G0W0 from r2SCAN (with r2SCAN's spin-orbit coupling added) run on NaPbBiF6 [P3] finished: theoretical smallest direct gap from G0W0 with spin-orbit coupling = 6.73 eV, theoretical energy difference between the lowest direct and fundamental quasiparticle gaps (G₀W₀ including spin–orbit coupling) = 0.44 eV
G0W0 from r2SCAN run on LiSi2P3 [Cc] finished: theoretical smallest direct gap from G0W0 with spin-orbit coupling = 1.74 eV, theoretical energy difference between the lowest direct and fundamental quasiparticle gaps (G₀W₀ including spin–orbit coupling) = 0.08 eV
G0W0 from r2SCAN (without spin-orbit coupling, for such light atoms) run on CaV2O6 [C2/m] finished: theoretical smallest direct gap from G0W0 with spin-orbit coupling = 5.04 eV, theoretical energy difference between the lowest direct and fundamental quasiparticle gaps (G₀W₀ including spin–orbit coupling) = 0.03 eV
G0W0 from r2SCAN (with r2SCAN's spin-orbit coupling added) run on Ir3TeBr7 [Cm] finished: theoretical smallest direct gap from G0W0 with spin-orbit coupling = 2.21 eV, theoretical energy difference between the lowest direct and fundamental quasiparticle gaps (G₀W₀ including spin–orbit coupling) = 0.02 eV
G0W0 from r2SCAN (with r2SCAN's spin-orbit coupling added) run on KLiTe [P4/nmm] finished: theoretical smallest direct gap from G0W0 with spin-orbit coupling = 3.97 eV, theoretical energy difference between the lowest direct and fundamental quasiparticle gaps (G₀W₀ including spin–orbit coupling) = 0.00 eV
G0W0 from r2SCAN (with r2SCAN's spin-orbit coupling added) run on PbTeO3 [P21/c] finished: theoretical smallest direct gap from G0W0 with spin-orbit coupling = 4.11 eV, theoretical energy difference between the lowest direct and fundamental quasiparticle gaps (G₀W₀ including spin–orbit coupling) = 0.01 eV
G0W0 from r2SCAN (with r2SCAN's spin-orbit coupling added) run on Tl2Se3Cl2 [C2] finished: theoretical smallest direct gap from G0W0 with spin-orbit coupling = 2.89 eV, theoretical energy difference between the lowest direct and fundamental quasiparticle gaps (G₀W₀ including spin–orbit coupling) = 0.09 eV
G0W0 from r2SCAN (with r2SCAN's spin-orbit coupling added) run on BiSF [P4/nmm] finished: theoretical smallest direct gap from G0W0 with spin-orbit coupling = 2.19 eV, theoretical energy difference between the lowest direct and fundamental quasiparticle gaps (G₀W₀ including spin–orbit coupling) = 0.21 eV
G0W0 from r2SCAN (with r2SCAN's spin-orbit coupling added) run on Rb2ScCl5 [P4/mmm] finished: theoretical smallest direct gap from G0W0 with spin-orbit coupling = 6.86 eV, theoretical energy difference between the lowest direct and fundamental quasiparticle gaps (G₀W₀ including spin–orbit coupling) = 0.06 eV
G0W0 from r2SCAN (with r2SCAN's spin-orbit coupling added) run on NaLaO2 [I41/amd] finished: theoretical smallest direct gap from G0W0 with spin-orbit coupling = 5.20 eV, theoretical energy difference between the lowest direct and fundamental quasiparticle gaps (G₀W₀ including spin–orbit coupling) = 0.00 eV
G0W0 from r2SCAN (with r2SCAN's spin-orbit coupling added) run on PdBr2 [C2/c] finished: theoretical smallest direct gap from G0W0 with spin-orbit coupling = 2.41 eV, theoretical energy difference between the lowest direct and fundamental quasiparticle gaps (G₀W₀ including spin–orbit coupling) = 0.35 eV
G0W0 from r2SCAN (with r2SCAN's spin-orbit coupling added) run on Li3BiSe3 [R3c] finished: theoretical smallest direct gap from G0W0 with spin-orbit coupling = 3.19 eV, theoretical energy difference between the lowest direct and fundamental quasiparticle gaps (G₀W₀ including spin–orbit coupling) = 0.26 eV
G0W0 from r2SCAN (with r2SCAN's spin-orbit coupling added) run on Rb3KI4 [Pm-3m] finished: theoretical smallest direct gap from G0W0 with spin-orbit coupling = 6.17 eV, theoretical energy difference between the lowest direct and fundamental quasiparticle gaps (G₀W₀ including spin–orbit coupling) = 0.00 eV
G0W0 from r2SCAN (with r2SCAN's spin-orbit coupling added) run on Mg2SiTe4 [I-4] finished: theoretical smallest direct gap from G0W0 with spin-orbit coupling = 2.68 eV, theoretical energy difference between the lowest direct and fundamental quasiparticle gaps (G₀W₀ including spin–orbit coupling) = 0.22 eV
G0W0 from r2SCAN (with r2SCAN's spin-orbit coupling added) run on CdCrO4 [Cmcm] finished: theoretical smallest direct gap from G0W0 with spin-orbit coupling = 4.17 eV, theoretical energy difference between the lowest direct and fundamental quasiparticle gaps (G₀W₀ including spin–orbit coupling) = 0.04 eV
G0W0 from r2SCAN (with r2SCAN's spin-orbit coupling added) run on CaBiO2I [Cmcm] finished: theoretical smallest direct gap from G0W0 with spin-orbit coupling = 4.62 eV, theoretical energy difference between the lowest direct and fundamental quasiparticle gaps (G₀W₀ including spin–orbit coupling) = 0.39 eV